Computed values

According to DFT (r2SCAN), Na₂BaTi₂N₄ (I4₁/acd) has a net magnetic moment of 0.00 μB/formula unit. At the r2SCAN+U level, K₅Co₂Fe₃O₁₀ (I4̄2d) shows a net magnetic moment of 0.00 μB/formula unit. At the DFT (r2SCAN) level, AgCr₂Te₃I (R3̄m) shows a net magnetic moment of 6.0 μB/formula unit. According to PW91, Na₄Mn₄PAs₃ (P4mm) has a net magnetic moment of 0.00 μB/formula unit. According to WC, IrRu (Pm-3m) (remark: another spin order may be lower) has a net magnetic moment of 0.73 μB/formula unit. According to r2SCAN+U, KLiNp2Cl8 (P-1) has a net magnetic moment of 8.00 μB/formula unit. At the DFT (r2SCAN) level, Y₃Sc₂Sn₃ (P6₃/mcm) shows a net magnetic moment of 0.71 μB/formula unit. According to DFT (PBEsol), Rh₂Si (Pnma) has a net magnetic moment of 0.00 μB/formula unit.